DFT results

Calculations on Y₃PtAg₂ [P4/mmm] with BEEF-vdW yield a unit-cell volume of 141.2 Å³ and a number of formula units Z of 1. Calculations on CsRbAuP [Ama2] with PET-MAD-S 1.6 (machine-learned potential) yield a unit-cell volume (Z = 4) of 532.9 Å³. With WC, we obtain for alpha-germanium telluride [R3m] a unit-cell volume (hexagonal axes) of 157.4 Å³, a number of atoms in the cell of 6 and a volume per atom of 26.23 Å³. Calculations on Li₃AgBr₄ [I4̄2m] with r²SCAN+SOC yield a unit-cell volume (Z = 2) of 419.5 Å³. Calculations on Ge₂MoO₆ [C2/c] with r²SCAN+U yield a unit-cell volume of 475.9 Å³, a number of formula units Z of 4 and a volume per atom of 13.22 Å³. With GGA-PBEsol, we obtain for Ba2InSe4 [P21/m] a unit-cell volume (Z = 2) of 427.6 Å³. Calculations on hexagonal calcium hydride with r2SCAN meta-GGA yield a unit-cell volume of 66.66 Å³ and a number of formula units Z of 2. Calculations on BaYZn₄ [Immm] with HISS (remark: doubtful: it relaxed to a cell whose proportions differ from the given one's by over 8%) yield a unit-cell volume of 291.5 Å³, a number of formula units Z of 2 and a volume per atom of 24.29 Å³.